First-principles data

| formula | symmetry | case | method | remark | defect formation energy [eV] |
|---|---|---|---|---|---|
| NbW2Mo2 | I4mm | neutral W vacancy (14-fold site), 25-atom cell, from the pure elements | LDA | doubtful: it includes the strain energy of another functional's geometry | 3.9 |